{"formula": "Sr2TlSi2", "sg": "Cmmm, orthorhombic", "xc": "r²SCAN", "energy above hull (E_hull) [meV atom⁻¹]": 15, "cohesive energy (E_coh) [eV per atom]": 3.47, "N(EF) [per eV per atom]": 0.40, "bare electronic specific heat coefficient γ [mJ/(mol K²)]": 4.70, "density ρ [g/cc]": 5.16, "SOC-corrected formation energy [eV per atom]": -0.477}
{"formula": "RbLi2Au2Sb2", "sg": "R-3m, rhombohedral", "xc": "r2SCAN+rVV10", "energy above hull (E_hull) [meV atom⁻¹]": 0.0, "cohesive energy (E_coh) [eV per atom]": 3.03, "N(EF) [per eV per atom]": 0.16, "bare electronic specific heat coefficient γ [mJ/(mol K²)]": 2.66, "density ρ [g/cc]": 7.10, "SOC-corrected formation energy [eV per atom]": -0.565}